Crystal; Symmetry; Functional; ΔE_f [eV atom⁻¹]
Mn3Pd4Ga; No. 139; r²SCAN; -0.56